| Crystal | Symmetry | Theory | Result | lab value |
|---|---|---|---|---|
| Sc3As | I-4 | DFT (r2SCAN) | energy above hull 33 meV/atom; cohesive energy 4.54 eV/atom; states at Fermi level 0.81 per eV per atom; unenhanced Sommerfeld coefficient 7.68 mJ/(mol K²); density 4.08 g/cm³ | - |
| La5Ru3Ge2 | I213 | DFT (r2SCAN) | energy above hull 9 meV/atom; cohesive energy 5.21 eV/atom; states at Fermi level 0.97 per eV per atom; unenhanced Sommerfeld coefficient 22.8 mJ/(mol K²); density 7.85 g/cm³ | - |
| Y2Ru3Cu | R-3m | PBEsol+DMFT | electronic heat capacity coefficient γ 17.322 mJ/(mol K²) | - |
| TlCu2AlTe4 | I-42m | r2SCAN+rVV10 | energy above hull 44 meV/atom; cohesive energy 3.31 eV/atom; states at Fermi level 0.04 per eV per atom; unenhanced Sommerfeld coefficient 0.72 mJ/(mol K²); density 6.25 g/cm³; formation energy with spin-orbit coupling -0.258 eV/atom | - |
| Ba3Pd2PaO9 | P-3m1 | DFT (r2SCAN) | energy above hull 46 meV/atom; cohesive energy 5.47 eV/atom; states at Fermi level 0.15 per eV per atom; unenhanced Sommerfeld coefficient 5.2 mJ/(mol K²); density 7.62 g/cm³; formation energy with spin-orbit coupling -2.401 eV/atom | - |
| zinc-blende boron monophosphide (BP) | F-43m | PET-OMAD-S (machine-learned potential) | mean linear thermal expansion coefficient at 300 K 2.850 10⁻⁶/K; mean Grüneisen parameter at 300 K 0.628; heat capacity at constant pressure at 300 K 30.26 J/(mol K); entropy at 298.15 K 21.38 J/(mol K) | linear thermal expansion coefficient = 2.9 10⁻⁶/K (300 K), heat capacity = 30.25 J/(mol K) (zincblende, 298.15 K), standard entropy = 26.8 J/(mol K) (zincblende, 298.15 K) |
| Sc6Zn5Si | Cmmm | DFT (r2SCAN) | energy above hull 35 meV/atom; cohesive energy 3.48 eV/atom; states at Fermi level 0.78 per eV per atom; unenhanced Sommerfeld coefficient 22.0 mJ/(mol K²); density 4.74 g/cm³ | - |
| ZnCu2Al2Se6 | P1 | PBEsol+DMFT | electronic heat capacity coefficient γ 15.28 mJ/(mol K²) | - |